First-principles data

1. Ba4Al6O12S (I-43m): MACE-MPA-0 (machine-learned potential) lowest zone-center optical phonon frequency (negative if imaginary) 67.90 cm^-1
2. Mg4SSe3 (Pm-3m), at 9 GPa: r²SCAN lowest zone-center optical phonon frequency (negative if imaginary) 76.51 cm^-1, mean phonon thermal conductivity κ_ph at a temperature of 300 K 19.78 W/m-K, κ_l,avg (300 K, no isotope scattering) 20.61 W/m-K
3. HfTaO4 (I41md): GGA-PBEsol lowest zone-center optical phonon frequency (negative if imaginary) -66.84 cm^-1
4. SrLaTi2O6 (I-42m): GGA-PBEsol lowest zone-center optical phonon frequency (negative if imaginary) -41.28 cm^-1
5. LaGeN2F (Cmcm), -2.4% uniaxial strain along [100]: GGA-PBEsol lowest zone-center optical phonon frequency (negative if imaginary) -36.59 cm^-1
6. Sn3Ge2 (Imm2), at 0.5 GPa: GGA-PBEsol lowest zone-center optical phonon frequency (negative if imaginary) 33.66 cm^-1
7. Mg2YCu2 (I4/mmm), on the lattice of Mg2YPd2: HSE lowest zone-center optical phonon frequency (negative if imaginary) 110.5 cm^-1
8. MgTiPtIr (F-43m): HSE12s lowest zone-center optical phonon frequency (negative if imaginary) 113.2 cm^-1
9. NbGeC2 (P3m1): SevenNet-l3i5 (machine-learned potential) lowest zone-center optical phonon frequency (negative if imaginary) 38.75 cm^-1
10. AlPOTeSe2 (P1): GGA-PBEsol lowest zone-center optical phonon frequency (negative if imaginary) 45.18 cm^-1, average electronic part of the relative permittivity 7.019, polarization-averaged long-wavelength refractive index 2.649
11. Al2Ge2O7 (C2/m): SevenNet-l3i5 (machine-learned potential) lowest zone-center optical phonon frequency (negative if imaginary) -102.4 cm^-1
12. LaAgOSe (P4/nmm): GGA-PBEsol lowest zone-center optical phonon frequency (negative if imaginary) 47.13 cm^-1